First-principles data

Q: What does r2SCAN give for Be (P63/mmc)?
A: The unit cell volume (2 atoms) is 15.82 Å³.

Task: estimate the MACE-MPA-0 (machine-learned potential) result for C1 Ca2 O6 Si1 (R32).
Answer: unit cell volume (hexagonal axes, 30 atoms) 407.2 Å³

Q: What does PBE+U give for Ba1 O8 V2 Zn2 (P-3m1)?
A: The unit cell volume (13 atoms) is 236.1 Å³.

Q: What does r2SCAN+rVV10 give for zero-dimensional perovskite Cs4SnBr6?
A: The unit cell volume (hexagonal axes, Z = 6) is 2737 Å³ and the volume per atom is 41.47 Å³.

Q: What does r2SCAN give for ScPt2Ga (Cmcm)?
A: The unit cell volume is 264.8 Å³ and the number of atoms in the cell is 16.

Q: What does AM05 give for Nb3Bi (Pm-3n)?
A: The unit cell volume is 148.8 Å³, the number of formula units Z is 2 and the volume per atom is 18.60 Å³.

Task: estimate the r2SCAN result for RbPdH2F8 (P-1).
Answer: unit cell volume 174.0 Å³ and number of atoms in the cell 12

Q: What does r2SCAN+rVV10 give for Ag1 O4 Re1 (I41/a)?
A: The unit cell volume (Z = 4) is 323.3 Å³.

Q: What does PET-OMat-S (machine-learned potential) give for Cu1 Ga1 Hg2 S1 Te3 (Cm)?
A: The unit cell volume is 475.9 Å³ and the number of formula units Z is 2.

Task: estimate the rigid-ion Morse (force field) result for Ge3 O8 Sn1 (C2/m).
Answer: unit cell volume (24 atoms) 240.0 Å³ and volume per atom 9.999 Å³

Q: What does MACE-MPA-0 (machine-learned potential) give for NiPdAu4Sn8 (C2/m)?
A: The unit cell volume (Z = 2) is 652.9 Å³ and the volume per atom is 23.32 Å³.

Task: estimate the HSE06 result for TaW4 (R-3m).
Answer: unit cell volume (hexagonal axes, 15 atoms) 242.4 Å³

Q: What does r2SCAN give for CrV3Se4 (P2/m)?
A: The unit cell volume is 148.2 Å³ and the number of formula units Z is 1.

Q: What does LDA give for Au5Cu (P4/mmm)?
A: The unit cell volume (Z = 1) is 94.31 Å³.

Task: estimate the r2SCAN result for Cu1 Hf4 Ni1 Sb2 (Pm).
Answer: unit cell volume (8 atoms) 155.1 Å³

Task: estimate the MACE-MPA-0 (machine-learned potential) result for Cu10 Mo1 V1 (C2/m).
Answer: unit cell volume (24 atoms) 304.3 Å³

Q: What does TM give for Au1 Bi1 Sn2 (R-3m) (remark: doubtful: it relaxed to a cell whose proportions differ from the given one's by over 8%)?
A: The unit cell volume (hexagonal axes, Z = 3) is 307.5 Å³.

Q: What does r2SCAN+rVV10 give for Au3 In1 Sb1 (P-6m2)?
A: The unit cell volume is 109.4 Å³ and the number of formula units Z is 1.

Task: estimate the r2SCAN result for orthorhombic perovskite SrNbO3.
Answer: unit cell volume 261.6 Å³, number of formula units Z 4 and volume per atom 13.08 Å³

Task: estimate the MS2 result for Na1 Se1 Te1 Y1 (R3m).
Answer: unit cell volume (hexagonal axes, 12 atoms) 339.1 Å³

Task: estimate the MEAM (force field) result for Cu3Au-type PtNi3.
Answer: unit cell volume (Z = 1) 47.83 Å³

Task: estimate the PBE result for Cr1 F6 Fe1 Na2 (C2/m).
Answer: unit cell volume 249.5 Å³ and number of formula units Z 2

Task: estimate the PBEsol result for Ni1 O4 W1 (P-1) (remark: not the ground state; doubtful: it relaxed to a cell whose proportions differ from the given one's by over 8%).
Answer: unit cell volume 124.7 Å³, number of atoms in the cell 12 and volume per atom 10.39 Å³

Task: estimate the rev-vdW-DF2 result for Au1 Cl2 I1 (C2/m).
Answer: unit cell volume (16 atoms) 478.7 Å³ and volume per atom 29.92 Å³